According to r2SCAN, a disordered solid solution of Ca0.75Cr0.25O (Fm-3m, no. 225) has a mean nearest neighbour distances (Ca–O) of 2.38 Å and a mean nearest neighbour distances (Cr–O) of 2.29 Å.
At the r2SCAN level, a disordered solid solution of Al2.5Rh1.5C3 (R-3m, no. 166) (remark: The cell didn't keep the structure that is given, since its atoms moved up to 0.9 Å from their sites, so its values are those of a distorted form) shows a formation energy of 0.24 eV/atom.
According to r2SCAN, Fe2CoRh9 (P4/mmm, no. 123) has a volume of 13.4 Å³/atom.
At the PBEsol level, HfPbO4 (I41/a, no. 88) shows a highest zone-centre vibration of the computed cell of 654.4 cm⁻¹.
At the r2SCAN level, Cs2CeGe3O9 (P63/m, no. 176) shows an electron density of states mass of 39 m_e, an effective density of conduction states at 300 K of 6e+21 per cm³, a distance to the next conduction band of 0.00 eV, a hole mass of 5.7 m_e, a hole density of states mass of 14 m_e and an effective density of valence states at 300 K of 1.3e+21 per cm³.
At the r2SCAN+rVV10 level, Ni2CrTe3 (P21/m) shows a states at Fermi level with spin-orbit coupling of 0.43 per eV per atom.
According to r2SCAN with HSE06 band edges, an As interstitial defect in aluminium nitride (in the growth regime where the defect forms most readily) has a formation energy with Fermi level at valence band top (charge +3) of 2.98 eV, a formation energy with Fermi level at valence band top (charge +2) of 4.97 eV, a formation energy with Fermi level at valence band top (charge 0) of 9.48 eV and a formation energy with Fermi level at valence band top (charge -2) of 18.92 eV.
At the r2SCAN+rVV10 level, Pm-3m FeNi3(110)/P-4m2 InGaAs2(112) [zincblende (110)] shows a shortest distance across of 2.34 Å and an interface dipole of 0.19 eV.